First-principles data

Crystal & Symmetry & Theory & Result \\
\hline
ZrTaC2 & P4/mmm & LDA & unit-cell volume (4 atoms) 46.10 Å³ \\
Si5 Sn3 & R3 & SevenNet-0 (machine-learned potential) & conventional cell volume (hexagonal axes) 562.4 Å³; number of atoms in the cell 24 \\
As2 Bi2 Hf3 Zr1 & P3m1 & HSEsol & unit cell volume 174.8 Å³; number of formula units Z 1 \\
K2Li2SnSe4 & C2/m & r2SCAN & unit-cell volume (Z = 2) 447.4 Å³ \\
Cs2 Nb1 S6 Ta1 & Fm-3m & PET-MAD-S 1.6+D3(BJ) (machine-learned potential) & unit cell volume (40 atoms) 936.2 Å³ \\
NiGe$_{2}$ (nickel digermanide) & Pnnm & HSE06 & volume of the unit cell (6 atoms) 91.22 Å³; volume per atom 15.20 Å³ \\
Ga4P3Sb & P3m1 & PBE0-1/3 & cell volume V 177.0 Å³; number of formula units Z 1; volume per atom 22.13 Å³ \\
Bi1 Ga1 O6 Se1 & P312 & HSE06 & volume of the unit cell 107.8 Å³; number of atoms in the cell 9; volume per atom 11.98 Å³ \\
Si7Ge & P-43m & GFN1-xTB (tight binding) & unit cell volume 178.3 Å³; number of atoms in the cell 8 \\
AgBi3O4Br2 & Amm2 & r2SCANh & cell volume V (20 atoms) 388.6 Å³; volume per atom 19.43 Å³ \\
C40 tantalum disilicide & - & rev-vdW-DF2 & unit-cell volume 131.2 Å³; number of atoms in the cell 9 \\
Ba5Sb2Te5F6 & P4mm & rev-vdW-DF2 & volume of the conventional unit cell (Z = 1) 498.4 Å³ \\